Simulation summary

trigonal Ti6C in No. 162; PBEsol+DMFT; electronic specific heat coefficient Cel/T: 13.678 mJ/(mol K²)